Q: What does DFT-LDA give for CsNa₂ (P6₃/mmc)?
A: The unit cell volume (Z = 4) is 579.6 Å³ and the volume per atom is 48.30 Å³.

Task: estimate the DFT (PBEsol) result for Hf₃TiNbN₅ (Cm).
Answer: unit cell volume (20 atoms) 217.6 Å³ and volume per atom 10.88 Å³

Q: What does DFT (r2SCAN) give for BaPdZn₂ (Cmcm)?
A: The unit cell volume (Z = 4) is 374.6 Å³.

Q: What does optB86b-vdW give for Rb4In2O3 (C2/m)?
A: The unit cell volume is 479.2 Å³ and the number of formula units Z is 2.

Q: What does PBEsol+D3 give for K₃Ag₂AuAs₂ (C2/m)?
A: The unit cell volume (Z = 2) is 408.3 Å³.

Task: estimate the DFT (r2SCAN) result for CuGa2PS2 (I-4m2).
Answer: unit cell volume 230.0 Å³ and number of atoms in the cell 12

Task: estimate the DFT-LDA result for In₆As₅Sb (P-4m2).
Answer: cell volume V 343.8 Å³ and number of formula units Z 1

Q: What does MACE-MPA-0 (machine-learned potential) give for BaSr3Mg2P4 (Cm)?
A: The unit cell volume is 555.5 Å³ and the number of formula units Z is 2.

Task: estimate the MACE-MPA-0 (machine-learned potential) result for Ag₂Ni₃ (R-3m).
Answer: unit cell volume (hexagonal axes, Z = 3) 207.3 Å³

Q: What does PET-OMat-S (machine-learned potential) give for NaNO2 (Imm2)?
A: The cell volume V is 110.9 Å³, the number of formula units Z is 2 and the volume per atom is 13.86 Å³.

Task: estimate the r²SCAN+SOC result for RhCu₂Al (P4/mmm).
Answer: cell volume V (4 atoms) 50.10 Å³

Q: What does hybrid DFT (HSE06) give for Hf₄Fe₃Pt (P4/mmm)?
A: The cell volume V (Z = 1) is 128.7 Å³.